| formula | space group | method | N(E) within ~0.2 eV of EF [states/eV per atom] |
|---|---|---|---|
| rhombohedral HfZrNbN2 | R3m | MS0 | 0.349 |